Task: estimate the DFT (r2SCAN) result for ScInS3 [I41md].
Answer: unit-cell volume (80 atoms) 1871 Å³